{"formula": "monoclinic Li5TcO5", "sg": "C2/m, no. 12", "xc": "r²SCAN", "nearest-neighbour bond length d(Li–O) [angstrom]": 1.93, "nearest-neighbour bond length d(Tc–O) [angstrom]": 1.94}
{"formula": "orthorhombic RhPt3Sn2", "sg": "Pmc2_1, no. 26", "xc": "r²SCAN", "nearest-neighbour bond length d(Rh–Sn) [angstrom]": 2.65, "nearest-neighbour bond length d(Pt–Sn) [angstrom]": 2.66}
{"formula": "cubic Sc2CoPd", "sg": "Fm-3m, no. 225", "xc": "r²SCAN", "nearest-neighbour bond length d(Sc–Co) [angstrom]": 2.80, "nearest-neighbour bond length d(Sc–Pd) [angstrom]": 2.80}
{"formula": "orthorhombic Pd2PtB", "sg": "Pmmn, no. 59", "xc": "r²SCAN", "nearest-neighbour bond length d(Pt–B) [angstrom]": 2.11, "nearest-neighbour bond length d(Pd–B) [angstrom]": 2.17}